- C14H30Cl2N4O8 (P1): rVV10 distance from chlorine to the furthest atom in its first coordination sphere 1.496 Å